Q: What does HSEsol give for trigonal Mg4Mo2O9 in P-3c1, trigonal?
A: The unit-cell volume (30 atoms) is 305.7 Å³.

Task: estimate the DFT (PBEsol) result for trigonal Sr2MgH6 in P-3m1, trigonal.
Answer: unit-cell volume 105.2 Å³ and number of atoms in the cell 9

Q: What does DFT (r2SCAN) give for Ti4MnCo5 in P4/mmm?
A: The unit-cell volume (Z = 1) is 130.5 Å³.

Task: estimate the DFT (PBE) result for Ta3Mo3C4 in P3m1.
Answer: unit-cell volume 247.0 Å³ and number of formula units Z 2